First-principles data

NiPt (R-3m) by MEAM (force field) => volume of the conventional unit cell (hexagonal axes, 6 atoms) 79.16 Å³
IGZO (InGaZnO4) (R3m) by SevenNet-0 (machine-learned potential) => cell volume V (hexagonal axes) 255.3 Å³, number of atoms in the cell 21
NaAg2Cl3 (Immm) by SevenNet-l3i5 (machine-learned potential) => unit-cell volume (12 atoms) 294.2 Å³
RuNiCo2 (R3m) by MACE-MPA-0 (machine-learned potential) => unit cell volume (hexagonal axes) 142.9 Å³, number of atoms in the cell 12
Rb5NaSe3 (P-62m) by PET-MAD-S 1.6 (machine-learned potential) => cell volume (Z = 1) 366.0 Å³, volume per atom 40.67 Å³
Cu2TiTe3 (Imm2) by optPBE-vdW => unit-cell volume 339.1 Å³, number of formula units Z 2, volume per atom 28.26 Å³
Ti2AgCu3 (P3m1) by DFT-PBEsol => conventional cell volume (Z = 1) 83.71 Å³
TaMo2 (I4/mmm) by EAM (force field) => volume of the conventional unit cell (Z = 2) 97.78 Å³